CaMo2O4 (space group Fd-3m) was studied in r2SCAN+U, where its formation enthalpy equals -2.4 eV per atom.

Within r2SCAN+rVV10, CsBe2Cl5 (space group C2) is found to have a formation enthalpy of -1.9 eV per atom.

Pd7Cu2Au3 (space group Fmmm) was studied in r²SCAN, where its formation enthalpy equals -0.1 eV per atom.

Within GGA-PBEsol, PbSn3Te3Se (space group Amm2) is found to have a formation enthalpy of -0.3 eV per atom.

TaH (space group Cccm) was studied in r²SCAN, where its formation enthalpy equals -0.2 eV per atom.

Bi12GeO20 (space group I23) was studied in rVV10, where its formation enthalpy equals -1.4 eV per atom.

Within optB88-vdW, Ge3Se2Te (space group P3m1) is found to have a formation enthalpy of -0.2 eV per atom.

La4Si7 (space group C2221) was studied in r²SCAN, where its formation enthalpy equals -0.7 eV per atom.

Within r²SCAN, Ti2PtZn (space group I4/mmm) is found to have a formation enthalpy of -0.6 eV per atom.

K2B4O5(OH)4 (space group Pbcn) was studied in r²SCAN, where its formation enthalpy equals -2.1 eV per atom.

Sc3Ti5N8 (space group R-3m) was studied in r²SCAN, where its formation enthalpy equals -2.0 eV per atom.

Within r²SCAN, KAuCd2 (space group R3m) is found to have a formation enthalpy of -0.2 eV per atom.